- Ca3Ga4Ge4 (C2/m, no. 12): r2SCAN unit cell volume (22 atoms) 481.6 Å³, volume per atom 21.89 Å³
- Cu4Mn4PAs3 (Amm2, no. 38): PBEsol (remark: not the ground state) unit cell volume 312.7 Å³, number of formula units Z 2
- Tl2Sn2Te3 (I213): r²SCAN+rVV10 unit cell volume 940.0 Å³, number of atoms in the cell 28
- Hf5ZrCoIn2 (Amm2, no. 38): r2SCAN unit cell volume (18 atoms) 373.8 Å³
- Sr2RuPtIn4 (Amm2, no. 38): r2SCAN unit cell volume 393.1 Å³, number of formula units Z 2, volume per atom 24.57 Å³
- ordered In0.2Al0.8As0.6Sb0.4 (Cm, no. 8): PET-OMat-S+D3(BJ) (machine-learned potential) unit cell volume 523.1 Å³, number of atoms in the cell 20
- Cu2TcF6 (P-31m, no. 162): r2SCAN unit cell volume (Z = 1) 109.5 Å³
- CsScMnI6 (P312, no. 149): PET-OMat-S (machine-learned potential) unit cell volume (Z = 1) 433.9 Å³
- IrPtRh2 (P2/m, no. 10): BEEF-vdW unit cell volume (Z = 1) 59.01 Å³
- ordered InP0.6As0.4 (I-4m2, no. 119): SevenNet-0 (machine-learned potential) unit cell volume 549.7 Å³, number of atoms in the cell 20, volume per atom 27.49 Å³
- TiCd (P4/nmm): r2SCAN unit cell volume 75.01 Å³, number of formula units Z 2, volume per atom 18.75 Å³
- Na2LiCoH6 (Fm-3m, no. 225): HSE06 unit cell volume 343.1 Å³, number of formula units Z 4, volume per atom 8.578 Å³